Simulation summary

[r2SCAN] Ag2Ga8Al in C2/m: electron occupation of the 3p subshell per aluminum atom = 2.3, band center ε_3p − EF of occupied Al states = -4.30 eV
[r²SCAN+rVV10] La6Ge3Se14 in P3, no. 143: electron occupation of the 5d subshell per lanthanum atom = 1.7, electron occupation of the 4f subshell per lanthanum atom = 0.2, centre of gravity of the occupied La 4f states with respect to the top of the valence band = -1.76 eV, electron occupation of the 4s subshell per germanium atom = 1.5, centre of gravity of the occupied Ge 4s states with respect to the top of the valence band = -8.49 eV, electron occupation of the 4p subshell per germanium atom = 2.1
[r²SCAN+rVV10] C16H10N4O4PbS2 in P2/c, no. 13: electron occupation of the 2p subshell per oxygen atom = 4.7, centre of gravity of the occupied O 2p states with respect to the top of the valence band = -3.85 eV, electron occupation of the 2p subshell per nitrogen atom = 3.9, centre of gravity of the occupied N 2p states with respect to the top of the valence band = -4.92 eV, electron occupation of the 1s subshell per hydrogen atom = 0.6, centre of gravity of the occupied H 1s states with respect to the top of the valence band = -6.81 eV
[r²SCAN+U] CoV3Sb2(PO4)6 in P1, no. 1: electron occupation of the 3d subshell per cobalt atom = 7.2, centre of gravity of the occupied Co 3d states with respect to the top of the valence band = -3.25 eV, electron occupation of the 3d subshell per vanadium atom = 3.0, centre of gravity of the occupied V 3d states with respect to the top of the valence band = -3.11 eV, electron occupation of the 5s subshell per antimony atom = 1.7, centre of gravity of the occupied Sb 5s states with respect to the top of the valence band = -7.88 eV
[r2SCAN] Cs2LiCo(CN)6 in Fm-3m, no. 225: electron occupation of the 5p subshell per cesium atom = 6.0, centre of gravity of the occupied Cs 5p states with respect to the top of the valence band = -6.36 eV, electron occupation of the 3d subshell per cobalt atom = 7.6, centre of gravity of the occupied Co 3d states with respect to the top of the valence band = -1.59 eV, electron occupation of the 2p subshell per carbon atom = 2.6, centre of gravity of the occupied C 2p states with respect to the top of the valence band = -2.78 eV
[r2SCAN] Pd6SiBi2 in Immm: electron occupation of the 4d subshell per palladium atom = 9.3, band center ε_4d − EF of occupied Pd states = -3.26 eV, electron occupation of the 3p subshell per silicon atom = 2.7, band center ε_3p − EF of occupied Si states = -4.55 eV, electron occupation of the 6s subshell per bismuth atom = 1.8, band center ε_6s − EF of occupied Bi states = -11.38 eV
[r2SCAN] YIrIn2 in Cmcm, no. 63: electron occupation of the 4d subshell per yttrium atom = 2.0, band center ε_4d − EF of occupied Y states = -2.59 eV, electron occupation of the 5d subshell per iridium atom = 8.2, band center ε_5d − EF of occupied Ir states = -2.44 eV, electron occupation of the 5s subshell per indium atom = 1.1, band center ε_5s − EF of occupied In states = -6.16 eV
[r2SCAN] Ba3Pt2Au in Cmmm, no. 65: electron occupation of the 5p subshell per barium atom = 6.0, band center ε_5p − EF of occupied Ba states = -13.99 eV, electron occupation of the 5d subshell per platinum atom = 9.5, band center ε_5d − EF of occupied Pt states = -2.52 eV, electron occupation of the 5d subshell per gold atom = 9.8, band center ε_5d − EF of occupied Au states = -4.70 eV